Computed values

A (101̄0)-oriented surface of yttrium niobium sulfide YNb₃S₆ (space group P6₃/mcm, No. 193) (NbS₂ termination above YNbS₂) was studied in r2SCAN, where its surface energy equals 1.32 J/m2.

Within r2SCAN, Ag7ZnGa2Sn2 (space group Cmmm) is found to have a states at the Fermi level of 0.33 per eV per atom.

Within MS1, the strontium lead tin oxide Sr₂PbSnO₆ (space group P2₁/c, No. 14) (under an applied pressure of 12 GPa) is found to have a theoretical band gap of 1.93 eV.

BaLa2F8 (space group C2/m) was studied in r2SCAN, where its strongest infrared line equals 241 cm-1, its strongest infrared line's intensity equals 837 km/mol, its total infrared intensity equals 3228 km/mol and its highest polar longitudinal frequency equals 462 cm-1.